At the PBE-D3 level, Zr in OFF-type silica with 2 Ge shows an E$_{b}$(CH$_{3}$CN) of 94.6 kJ mol⁻¹, a ρ of 1.71 g/cm³ and a maximum free sphere diameter D$_{f}$ of 5.9 angstrom.